Computed values

## swedenborgite (Be4NaSbO7)
r²SCAN results
distance to the next valence band: 0.01 eV

## GaZnTlO4 (space group R3m)
evGW0 results
computed band gap: 2.27 eV

## CrMnK3O8 (space group R3m)
r²SCAN results
electron density of states mass: 32 m_e
effective density of conduction states at 300 K: 4.6e+21 per cm³
distance to the next conduction band: 0.00 eV
hole mass: 3.7 m_e
hole density of states mass: 5.7 m_e
effective density of valence states at 300 K: 3.4e+20 per cm³

## CsSn2VBr8 (space group P-1)
r2SCAN+U+rVV10 results
other spins edge below the valence band top: 0.05 eV
other spins edge above the conduction band bottom: 1.28 eV

## AuKCl2 (space group C2/m)
r²SCAN results
static dielectric constant: 3.5

## ZnNiFeF6 (space group P42nm)
r2SCAN+U and HSE06 results
electronic permittivity: 2.38
ionic permittivity: 3.81
refractive index: 1.54
birefringence: 0.027
reflectance below the gap: 0.046
electronic polarisability: 7.87 Å³ per formula unit

## CeSrNa2Br8 (space group P2/m)
r2SCAN+rVV10 results
hole mass (at 9° from [101]): 2.9 m_e
hole mass (at 6° from [10−1]): 19 m_e

## ZrZn on AlGaN2(0001)
r²SCAN results
interface energy: 0.06 J/m²

## Mg5Zn4Al4 (space group I4/m), (101) surface, 3.8 Å film
HSE06 results
computed band gap: 0.00 eV

## GaCuI4 (space group I-4)
r2SCAN+rVV10 results
bulk modulus: 15 GPa

## ordered In0.25Al0.75As (space group P-43m), aluminum vacancy (V_Al)
r2SCAN with HSE06 band edges results
unpaired electrons (charge +3): 0.00
unpaired electrons (charge +1): 0.00
unpaired electrons (charge -1): 2
unpaired electrons (charge -2): 1
unpaired electrons (charge -3): 0.00

## AgBaB9O15 (space group R3c)
r²SCAN results
rms displacement along one axis at 298 K (Ag): 0.159 Å
rms displacement along one axis at 298 K (Ba): 0.114 Å
rms displacement along one axis at 298 K (B): 0.102 Å
rms displacement along one axis at 298 K (O): 0.119 Å

## Ag3AsSe3 (space group R3c), (11-20) surface, terminated by Ag over AgSe, from the bulk band edges
HSE06 results
surface electron affinity: 3.60 eV

## Cs2TeF6 (space group P63mc)
r²SCAN results
distance to the next valence band: 0.00 eV

## SrNiPaS3 (space group Cmcm)
r²SCAN results
net magnetic moment: 0.00 μB per atom

## Fe2CuBa3O9 (space group P-3m1)
r2SCAN+U results
shear modulus: 67.7 GPa
Young's modulus: 175 GPa
Poisson ratio: 0.29
density: 6.54 g/cm³
hydrostatic bulk modulus: 140 GPa
universal anisotropy index: 1.1

## AgZn2GaTe4 (space group I-42m)
GW (G₀W₀@r2SCAN) results
computed least direct gap: 1.86 eV
quasiparticle weight at valence top: 0.78
quasiparticle weight at conduction bottom: 0.79
computed band gap with spin-orbit coupling: 1.63 eV
computed least direct gap with spin-orbit coupling: 1.63 eV

## SrNb6Sn6 (space group P6/mmm)
r²SCAN results
colour CIELAB (L*): 74
colour CIELAB (a*): 3
colour CIELAB (b*): 1
colour CIELAB (C*): 3

## Ni2Co2Li (space group P-3m1)
r²SCAN results
shear modulus: 55 GPa
Young's modulus: 145 GPa

## Ca4Pd (space group I41/amd)
r²SCAN results
resistivity times mean free path along worst axis: 29.2 ×10⁻¹⁶ Ω m²

## V4Cu3O12 (space group Im-3)
r²SCAN results
net magnetic moment: 0.05 μB per atom

## ScYO3 (space group P63cm), interstitial scandium (Sc_i)
r2SCAN with HSE06 band edges results
unpaired electrons (charge +3): 0.00
unpaired electrons (charge +2): 1

## ZnCs4P2 (space group R-3m)
HSE06 results
computed band gap: 1.42 eV

## Pd4Ag3YO12 (space group Im-3)
r²SCAN results
states at the Fermi level per eV per atom of its element (Ag 4d): 0.49
states at the Fermi level per eV per atom of its element (Y 4d): 0.080
states at the Fermi level per eV per atom of its element (Pd 4d): 0.77
states at the Fermi level per eV per atom of its element (O 2p): 0.33

## ZnPt2Si (space group P21/m)
MACE-MPA-0 (machine-learned potential) results
volume: 15.9 Å³ per atom

## MnNa2RbO4 (space group I-4), on the lattice of RbNa2ReO4
r²SCAN results
net magnetic moment: 0.25 μB per atom

## MgSc3C (space group Cmmm)
r²SCAN results
formation energy: -0.42 eV per atom

## SnGaNi2 (space group P21)
r2SCAN+rVV10 results
density: 9.12 g/cm³
energy above competing phases: 144 meV/atom
cohesive energy: 4.27 eV/atom
states at Fermi level: 0.43 per eV per atom

## Ta4Sr5O15 (space group P-3c1)
r²SCAN results
volume: 13.4 Å³ per atom

## ordered Ta0.5Nb0.5Al3 (space group P4/mmm)
r²SCAN results
states at Fermi level with spin-orbit coupling: 0.12 per eV per atom
cohesive energy with spin-orbit coupling: 4.85 eV/atom

## In2Y6C (space group Fm-3m), (111) surface, 22.4 Å film
optB88-vdW results
remark: doubtful: it includes the strain energy of another functional's geometry
surface energy: 1.09 J/m²

## ordered ZnSi0.75Ge0.25N2 (space group P1)
PBEsol results
static dielectric constant: 9.9